DFT results

Task: estimate the the study of a defect in HSE06 (on r²SCAN+rVV10's structures) result for the point defect H_i in Li3CdTaO5 (space group P-1).
Answer: HSE06 donor level of H_i below the conduction band minimum 0.83 eV, E_A − E_VBM of the defect (HSE06) 4.10 eV and deepest defect transition level measured from the nearer of the VBM and CBM (HSE06) 0.83 eV